Simulation summary

r2SCAN meta-GGA gives Be3ZnPo4 (I-42m) a cell volume per atom of 26.8 Å³ per atom.
PET-OMAD-S (machine-learned potential) predicts that NiCuAl2 (P4/mmm) has a cell volume per atom of 12.3 Å³ per atom.